DFT-PBEsol gives Li2AuSn (space group F-43m) a unit cell volume (Z = 4) of 268.5 Å³.
DFT-r2SCAN gives BaSrAg2As2 (space group P-3m1) a unit cell volume (6 atoms) of 157.9 Å³.
r²SCAN+rVV10 predicts that Ba3La2Ge2S4 (space group R-3m) has a unit cell volume (hexagonal axes, Z = 3) of 945.1 Å³ and a volume per atom of 28.64 Å³.
optB88-vdW predicts that MgZnHg2Te4 (space group I-42m) has a unit cell volume (16 atoms) of 549.6 Å³.